First-principles data

At the r²SCAN+D3(BJ) level, PtZnSrO4 (P2/m, No. 10) shows a unit cell volume of 95.48 Å³ and a number of atoms in the cell of 7.

At the r2SCAN level, V3Pt4 (I4/mmm) shows a unit cell volume of 204.8 Å³ and a number of formula units Z of 2.

According to PBE+U, double perovskite MoFeCa2O6 has a unit cell volume of 241.4 Å³ and a number of atoms in the cell of 20.

According to TPSS, Au (Fm-3m, No. 225) has a unit cell volume (4 atoms) of 69.78 Å³.

According to r2SCAN, Ta2O5 (C2/m) has a unit cell volume of 193.3 Å³ and a number of atoms in the cell of 14.

According to MACE-MPA-0 (machine-learned potential), Y2ScTaO7 (Cmmm) has a unit cell volume of 294.8 Å³ and a number of formula units Z of 2.

At the r2SCAN level, YZrCu (P4/nmm) shows a unit cell volume (6 atoms) of 135.7 Å³ and a volume per atom of 22.62 Å³.

At the HSEsol level, BeZn7Mg24Te32 (P-43m, No. 215) shows a unit cell volume (64 atoms) of 2024 Å³.

At the r2SCAN level, PbSO4 (I4_1/a, No. 88) shows a unit cell volume of 317.8 Å³, a number of formula units Z of 4 and a volume per atom of 13.24 Å³.

According to PBEsol, Pd12WMg3 (P4/mmm, No. 123) has a unit cell volume (Z = 1) of 237.6 Å³ and a volume per atom of 14.85 Å³.

According to PET-MAD-S 1.6+D3(BJ) (machine-learned potential), ordered Zr0.5Ti0.5Cl4 (P2, No. 3) has a unit cell volume of 260.9 Å³, a number of atoms in the cell of 10 and a volume per atom of 26.09 Å³.

According to MACE-MPA-0+D3(BJ) (machine-learned potential), In3TlH4O4 (P1, No. 1) has a unit cell volume (Z = 1) of 199.8 Å³.